With r²SCAN+rVV10, we obtain for Ga4Bi3As in P-43m a reflectance trough wavelength of 560 nm and a dip reflectivity R_dip of 40 %.